DFT results

r2SCAN+rVV10 with HSE06 band edges gives Fm-3m Rb2TeCl6(111) on I41/amd YPO4(100) a valence offset (film less substrate) of 0.78 eV and a conduction offset (film less substrate) of -4.01 eV.

HSEsol predicts that a neutral V(O) center (4-fold site) in Li₂SiO₃ (space group No. 36) (cell size N_atoms = 36) has a calculated widest gap near the Fermi level of 5.207 eV and a calculated gap between filled and empty levels of 5.207 eV.

r²SCAN gives Na₃Rh₂VSe₆ (space group No. 12) a mean electron mass of 2.60 m_e.

r²SCAN predicts that GaRhO₃ (space group No. 194) has an electronic permittivity by r2SCAN of 6.34.

r²SCAN gives CuSi (space group Immm) a lowest optical phonon at the zone centre (negative if imaginary) of 87.04 cm⁻¹.

r²SCAN gives LaNiAg (space group No. 63) a permittivity at 633 nm (ε1) of -1.5 and a permittivity at 633 nm (ε2) of 16.

r²SCAN gives BN (space group Imm2) an electronic permittivity by r2SCAN of 3.35. Measurements on BN (phase not stated) find an electronic permittivity of 4.5.

r²SCAN predicts that Zn₄B₆O₁₂S (space group No. 217) (remark: signs depend on the cell's orientation) has an electrons' part of the Pockels coefficient (r41) of -0.31 pm/V.

r²SCAN predicts that Sc5CSe2 (space group Pbam) has a volume of 18.6 Å³/atom.

MACE-MPA-0 (machine-learned potential) gives Fe₂AlGa₃O₈ (space group No. 166) (remark: not the ground state) a volume of 10.9 Å³/atom.

r2SCAN+rVV10 and r2SCAN gives MgAl₂Cl₈ (space group No. 15) an electron Frohlich coupling of 1.71, an electron polaron binding of 71 meV, an electron polaron mass of 0.63 m_e and a mean longitudinal polar phonon of 40 meV.

HSE predicts that BiInO₃ (space group No. 62) has a calculated band gap of 3.19 eV.

r²SCAN predicts that TaPd₆Te (space group No. 123) has a reflectance (450 nm) of 52 %, a reflectance (550 nm) of 58 %, a reflectance (633 nm) of 56 % and a reflectance (650 nm) of 56 %.

r2SCAN+rVV10 predicts that Rb₃TiSe₃ (space group No. 12) has a mean electron mass of 1.20 m_e.

r²SCAN predicts that orthorhombic HoAlO₃ has a distance to the next valence band of 0.00 eV.

r2SCAN + spin-orbit coupling predicts that C₂H₁₂N₂O₇P₂ (space group No. 2) has a valence spin splitting of 0.00 meV, a valence spin splitting coefficient α of 0.00 eV Å, a conduction spin splitting of 0.00 meV and a conduction spin splitting coefficient α of 0.00 eV Å.

mBEEF gives TaNi₄Al₅ (space group No. 123) a density of states within about 0.2 eV of the Fermi level of 0.366 states/eV per atom.

r²SCAN gives ScAl₂Si (space group No. 139) a quadrupole coupling size (Al) of 0.396 MHz, a highest NQR line (Al) of 0.119 MHz, a field gradient Vzz (Si) of 6.38 ×10²¹ V/m² and a field gradient's asymmetry (Si) of 0.00.

r2SCAN+U gives AlVO₃ (space group No. 11) a distance to the next valence band of its spin of 0.17 eV.

r²SCAN predicts that La₃SbO₇ (space group No. 63) has a vibrational free energy (50 K) of 56 meV/atom, a vibrational free energy (100 K) of 54 meV/atom, a vibrational free energy (200 K) of 42 meV/atom, a vibrational free energy (298 K) of 22 meV/atom, a vibrational free energy (600 K) of -76 meV/atom and a vibrational free energy (1000 K) of -264 meV/atom.

r²SCAN predicts that the 121Sb Mössbauer effect in Cs₃GdSb₂O₆ (space group No. 164) has an isomer shift against InSb (Sb) of 0.51 mm/s, a quadrupole coupling (Sb) of 12.70 mm/s, a field gradient Vzz (Sb) of -29.0 ×10²¹ V/m² and a field gradient's asymmetry (Sb) of 0.00.

r²SCAN gives a (100) slab of YScIr₂ (space group No. 123) (outermost layer a half layer of YSc, subsurface 2 Ir) a tensile surface stress averaged over directions of 3.8 N/m.

r²SCAN predicts that Na₂ZnAsH (space group No. 11) has a calculated least direct gap of 1.71 eV.

r²SCAN gives Sc₃WFe₈ (space group No. 160) a net moment of 1.23 μB/atom.

r²SCAN predicts that MgPd₆Sb₂ (space group No. 12) has a shear modulus of 34.6 GPa, a Young's modulus of 95.6 GPa, a Poisson ratio of 0.38, a density of 10.2 g/cm³, a hydrostatic bulk modulus of 133 GPa and a universal anisotropy index of 1.2.

GGA-PBEsol predicts that BaSrSi (space group No. 62) has an energy of formation of -0.39 eV/atom.

HSE06 + spin-orbit coupling predicts that electrons in CaHf(PO4)2 (space group C2/m) has a Seebeck coefficient at 900 K (doping 1e+18 per cm³) of -706 μV/K, a Seebeck coefficient at 900 K (doping 1e+19 per cm³) of -508 μV/K, a Seebeck coefficient at 900 K (doping 1e+20 per cm³) of -313 μV/K and a Seebeck coefficient at 900 K (doping 1e+21 per cm³) of -138 μV/K.

r²SCAN gives ZrSi2 on Si(110), with segregated O an interface energy of -0.10 J/m².

r²SCAN gives YMnFe₄ (space group No. 216) a magnetisation of 1.74 T and a spin polarisation at Fermi level of -82 %.

r²SCAN gives Ba9Sr2Ca (space group P4/mmm) a magnetisation of 0.010 T and a spin polarisation at Fermi level of 22 %.

r2SCAN+D3(BJ) gives a neutral V(Rb) center (site 1 of 2) in Rb₂ThSnS₄ (space group No. 10) (cell size N_atoms = 32) a calculated widest gap near the Fermi level of 1.593 eV and a calculated gap between filled and empty levels of 0.000 eV.

GGA-PBEsol predicts that Rh₂PbAs (space group No. 26) (cell parameters taken from Rh₂GeAs) has a calculated band gap of 0.00 eV.